First-principles data

tetragonal Hf$_{3}$O$_{8}$Si in I-42m, no. 121 | DFT-r2SCAN | cell volume 253.4 Å³ | number of formula units Z 2